First-principles data

- tetragonal Nb5Si3(110)/orthorhombic Cu3Sn(100): r²SCAN+rVV10 work of separation W_sep 3.35 J/m^2, smallest cross-interface atomic separation 2.35 angstrom, contact potential -0.615 eV
- LaMgPt2Al (space group I-4m2): r2SCAN meta-GGA Im ε_inter at ħω = 3 eV 11, Im ε_inter at ħω = 5 eV 6.8
- Mg3Al2Si3O12 (space group Ia-3d): r2SCAN meta-GGA mean Bader charge on magnesium atoms 1.79 e, mean Bader charge on aluminum atoms 2.61 e, mean Bader charge on silicon atoms 3.31 e, mean Bader charge on oxygen atoms -1.71 e
- melt-quenched amorphous Si–B–C–H (64 at.% Si, 18 at.% B, 5 at.% C and 13 at.% H, density 2.414 g/cm³): r²SCAN+rVV10 (remark: a learned potential made the glass; this method failed its lab check; its conductivities tend to be low) Allen-Feldman thermal conductivity at 600 K 0.782 W m⁻¹ K⁻¹
- amorphous B53C40Si7 at 2.475 g/cm³: r2SCAN meta-GGA (remark: a learned potential made the glass) dielectric constant κ (static) 11.593
- CrMn2CuO6 (space group P1, triclinic): r²SCAN+U E_f -1.79 eV per atom
- GeSeS (space group P21/c), Al on Ge's site: DD-RSH-CAM (remark: further charges may be stable) (-/0) thermodynamic transition level above the valence band edge 0.81 eV, (-/0) thermodynamic transition level below the conduction band edge 2.38 eV
- Ca5Al2Si2N8 (space group Pbcn): r2SCAN meta-GGA theoretical band-gap energy 3.21 eV
- NbNiRuRh (space group Pmmm): r2SCAN meta-GGA magnitude of C_Q(Ni) 1.26 MHz, frequency of the uppermost Ni NQR line 0.654 MHz, V_zz at the Ru nucleus -5.05 ×10²¹ V/m², η_Q(Ru) 0.79, magnitude of C_Q(Ru) 56.2 MHz, frequency of the uppermost Ru NQR line 15.4 MHz
- In2TiSc (space group P4/mmm, tetragonal): r2SCAN meta-GGA CIE 1976 lightness 74, CIE 1976 a* coordinate -2, CIE 1976 b* coordinate -1, CIELAB chroma C* 2
- CaBa (space group P4/mmm, tetragonal): HSE06 hybrid DFT density of electronic states g(E) within roughly 0.2 eV on either side of the Fermi level 1.412 states/eV per atom, average v_F 2.562 10⁵ m/s
- AgLiCs2Br2Cl2 (space group Pmm2, orthorhombic): rVV10 E_f -1.69 eV per atom
- NaTaN2 (space group R-3m), gap: HSE06, wavelength: 589, thickness: 500: r²SCAN with independent particles and HSE06's gap, where absorption reaches 1 per μm (remark: by direct transitions alone, 0.65 eV above the indirect gap) optical absorption edge taken at α = 1 μm⁻¹ 2.94 eV
- Al2YBO6 (space group P2_1/c, monoclinic): r²SCAN+U, at the ground state's structure estimated depth of the Ce³⁺ 5d level below the conduction band edge 0.89 eV
- MgCd2PuO6 (space group R3): r²SCAN+U V_zz at the Mg nucleus 0.131 ×10²¹ V/m², η_Q(Mg) 0.00, magnitude of C_Q(Mg) 0.631 MHz, frequency of the uppermost Mg NQR line 0.189 MHz
- BaZnGe (space group P63/mmc): HSE06 with spin–orbit coupling Seebeck coefficient α at 300 K without doping -2 μV/K, Seebeck coefficient α at 600 K without doping -2 μV/K, Seebeck coefficient α at 900 K without doping -1 μV/K
- MgIn2O4 (space group Imma), at 600 K: r2SCAN meta-GGA third-order force as a percentage of the second-order force for classical thermal displacements 26, four-phonon scattering as a percentage of all scattering of heat-carrying phonons 7, percent of lattice heat conduction due to interband phonon tunneling 5
- Zr5Ga (space group P-62m): r2SCAN meta-GGA unscreened plasma energy of the conduction electrons 2.48 eV, smallest eigenvalue of the unscreened plasma frequency tensor 2.29 eV, first (lowest) plasmon energy 16.28 eV, quasi-static Q_LSPR (−ε_1/ε_2) at 633 nm 0.19, fraction of incident sunlight absorbed by an opaque specimen 38 %, T_vis of a 10 nm film 17 %
- ThLa3H8 (space group Pm-3m, cubic): r2SCAN meta-GGA theoretical density 6.17 g/cm^3, E_hull (compound itself excluded from the hull) -3 meV/atom, crystal binding energy relative to isolated atoms 3.74 eV per atom, DOS(E_F) 0.27 per eV per atom
- SnIn2CdN4 (space group Pmc2_1, orthorhombic): r²SCAN+rVV10 theoretical density 6.93 g/cm^3, E_hull (compound itself excluded from the hull) 43 meV/atom, crystal binding energy relative to isolated atoms 3.68 eV per atom
- lacunar spinel Ti4GaS8: r2SCAN meta-GGA magnitude of C_Q(Ti) 10.7 MHz, frequency of the uppermost Ti NQR line 2.30 MHz
- InCuMg (space group I4mm, tetragonal): DFT (PBEsol) frequency of the lowest Γ-point optical mode (negative values denote imaginary frequencies) 107.3 cm⁻¹
- AlP0.75Sb0.25/In0.4375Ga0.5625P on GaAs(001): HSE06 with spin–orbit coupling conduction-band edge of the second layer above that of the first layer 0.323 eV, valence-band edge of the first layer above that of the second layer 0.128 eV, theoretical band gap of the first layer 1.504 eV, theoretical band gap of the second layer 1.955 eV
- Mg3BaGeN4 (space group Cm, monoclinic): r2SCAN meta-GGA total (electronic + ionic) dielectric constant 15.9